DFT results

formula	symmetry	case	method	remark	result
TbCo2Si2	I4/mmm	-	r²SCAN	-	K0 158 GPa
TlSbF4	C2, monoclinic	ε_biax = +2% in the (001) plane	HISS	-	theoretical energy band gap 5.9 eV
PuAlAcO6	P312, trigonal	-	r²SCAN shifted to the HSE06 gap	-	ordinary refractive index at 589 nm 2.20; refractive index for 589 nm light polarised parallel to the c-axis 1.98
Ag2Mo2O7	P-1	N on O's site, site 2i at 0.14 0.75 0.84, in equilibrium with the phases into which the crystal would decompose	r²SCAN with HSE06 band edges	-	defect formation energy at the valence band maximum (q = +3) 2.52 eV; defect formation energy at the valence band maximum (q = +2) 3.04 eV; defect formation energy at the valence band maximum (q = 0) 4.19 eV; defect formation energy at the valence band maximum (q = -1) 5.24 eV
In2Y6BO	Fm-3m, cubic	-	r²SCAN	-	interband part of Im ε(ω) at a photon energy of 0.5 eV 0.00; interband part of Im ε(ω) at a photon energy of 0.75 eV 1.7; interband part of Im ε(ω) at a photon energy of 1 eV 18; interband part of Im ε(ω) at a photon energy of 1.25 eV 31; interband part of Im ε(ω) at a photon energy of 1.5 eV 23; interband part of Im ε(ω) at a photon energy of 2 eV 17
ordered Sn0.125Si0.375Ge0.5	P3m1, trigonal	-	r²SCAN	metallic, and in good metals electrons carry most of the heat; the lattice part leaves out scattering by electrons, so may be too high	softest optical mode frequency at q = 0 (negative if unstable) 49.26 cm⁻¹; lattice thermal conductivity at room temperature, averaged over x, y and z 33.11 W m⁻¹ K⁻¹; lattice contribution to the thermal conductivity normal to the c axis at room temperature 40.13 W m⁻¹ K⁻¹; lattice thermal conductivity in the c direction at room temperature 19.07 W m⁻¹ K⁻¹; orientation-averaged phonon thermal conductivity at room temperature for isotopically pure material 37.79 W m⁻¹ K⁻¹
IrGe	Pnma, orthorhombic	-	r²SCAN+rVV10	-	shear modulus of elasticity 71 GPa; elastic modulus 189 GPa
PaCuFrSe3	Cmcm, orthorhombic	-	r²SCAN+rVV10	-	density-of-states mass of conduction electrons 11 m₀; CB effective density of states at room temperature 9.7e+20 cm⁻³; separation between the lowest conduction band and the next one of the same spin 0.00 eV; hole DOS effective mass 23 m₀; effective DOS Nv (T = 300 K) 2.7e+21 cm⁻³; energy offset ΔE to the next same-spin valence band 0.00 eV
ordered Ba1.5Sr0.5ZnWO6	R3m, rhombohedral	Va_W, position 3a, x/a = 0, y/b = 0, z/c = 0.87	r²SCAN with HSE06 band edges	-	unpaired-spin count for q = +4 0.00; unpaired-spin count for q = +3 1; unpaired-spin count for q = +2 2; unpaired-spin count for q = -1 1; unpaired-spin count for q = -2 0.00
Ni7Mn	Fm-3m, cubic	-	r²SCAN	-	formation energy from the elements -0.1 eV/atom
YK3Si2O7	P6_3/mmc, hexagonal	-	r²SCAN	has imaginary modes; without LO-TO splitting	highest phonon wavenumber at q = 0 (without LO–TO splitting) 1106 cm⁻¹
I-42d CuAlTe2(001) on F-43m CdSe(100), fit 2	-	-	r²SCAN+rVV10 with dielectric-dependent hybrid r²SCAN band edges	not checked against measurements	valence-band offset (CuAlTe2 minus CdSe) 1.25 eV; conduction-band offset (CuAlTe2 minus CdSe) 1.73 eV